formula & symmetry & functional & largest sphere-integrated Ir moment magnitude [Bohr magnetons] & largest sphere-integrated O moment magnitude [Bohr magnetons] \\
\hline
Ca5Ir3O12 & P-62m & HSE & 0.79 & 0.16 \\